First-principles data

r²SCAN predicts that AlRhO3 in P63/mmc (temperature: 300, grain: 20) has a share of the heat-carrying phonons' scattering that is by four-phonon collisions at 300 K by the Boltzmann equation in r2SCAN of 2 % and a free path beyond which half of the heat is carried at 300 K by the Boltzmann equation in r2SCAN of 107.8 nm.
PBE+D3(BJ) gives a freestanding sheet of S₄Se₃TeTi₄ in P3m1 (1 layer thick) a cleavage energy of 0.53 J/m2.
r²SCAN predicts that LuBiF6 in P-6m2 has a density of 8.62 g/cm³, an energy above competing phases of 88 meV/atom and a cohesive energy of 4.90 eV/atom.
r²SCAN gives Ge₄Rh₃Sc₄ in C2/m a net magnetic moment of 0.00 μB/atom.